SevenNet-0 (machine-learned potential) run on Cu4PbSiS4Se2 in Cm finished: unit cell volume = 497.5 Å³, number of formula units Z = 2